compound; symmetry; functional; volume [Å³/atom]
rhombohedral BaCaSe2O6; #148; PBEsol; 16.5
Zr2AsSe6; C2/m; r2SCAN+rVV10; 25.4